Calculations on Y₃RhIr₂Zn₂In in Amm2, #38 with r²SCAN yield a free-carrier plasma energy without interband screening of 3.47 eV, a lowest unscreened intraband plasma energy over electric-field directions of 3.17 eV, a lowest plasmon energy of 13.68 eV, a plasmonic quality factor −ε_1/ε_2 at 633 nm of 0.17, a solar absorptance α_s (opaque) of 39 % and a VLT (10 nm film) of 23 %.